DFT results

* V₂Sc₄O₉ (space group P-3c1): r2SCAN+U formation energy relative to the convex hull 48 meV per atom, volumetric mass density 4.21 g/cc
* CeFeI6 (space group P-31m): r2SCAN+U+rVV10 formation energy relative to the convex hull 45 meV per atom, volumetric mass density 5.00 g/cc, DFT+SOC formation energy -0.943 eV/atom
* Na2Ag2CdCl6 (space group C2/m): r2SCAN formation energy relative to the convex hull 13 meV per atom, cohesion energy 2.88 eV/atom, volumetric mass density 3.80 g/cc
* BaMg2Sb2 (space group Pnma): r2SCAN+rVV10 formation energy relative to the convex hull 40 meV per atom, cohesion energy 3.21 eV/atom, volumetric mass density 4.55 g/cc, DFT+SOC formation energy -0.918 eV/atom [measured: BaMg2Sb2 (Al2CaSi2 type, P-3m1): density 4.47 g/cm³ (X-ray density)]
* LiRhSnO4 (space group Imma): r2SCAN formation energy relative to the convex hull 0.0 meV per atom, cohesion energy 4.72 eV/atom, volumetric mass density 5.93 g/cc, DFT+SOC formation energy -1.624 eV/atom
* CoLaPbSbO₆ (space group Pc): r2SCAN+U formation energy relative to the convex hull 13 meV per atom, volumetric mass density 7.96 g/cc, DFT+SOC formation energy -2.075 eV/atom
* Pb3(SeO3)2Cl2 (space group C2/c): r2SCAN formation energy relative to the convex hull 0.0 meV per atom, cohesion energy 3.75 eV/atom, volumetric mass density 6.35 g/cc, DFT+SOC formation energy -1.123 eV/atom
* W₂AgCaO₈ (space group P-1): r2SCAN formation energy relative to the convex hull 32 meV per atom, cohesion energy 5.84 eV/atom, volumetric mass density 6.85 g/cc, DFT+SOC formation energy -2.198 eV/atom
* RbHSO₄ (space group P2₁/c): r2SCAN formation energy relative to the convex hull 0.0 meV per atom, cohesion energy 4.15 eV/atom, volumetric mass density 2.90 g/cc [measured: RbHSO4 (rhombic): density 2.892 g/cm³ (289 K)]
* double perovskite NbLuBa₂O₆: r2SCAN formation energy relative to the convex hull 0.0 meV per atom, cohesion energy 6.60 eV/atom, volumetric mass density 7.19 g/cc
* NpIn₂CsI₆ (space group R3): r2SCAN+U formation energy relative to the convex hull 40 meV per atom, volumetric mass density 4.42 g/cc
* beta-MnO2 (space group P42/mnm): r2SCAN+U formation energy relative to the convex hull 0.0 meV per atom, volumetric mass density 5.21 g/cc [measured: density 5.03 g/cm³ (pyrolusite, 298 K)]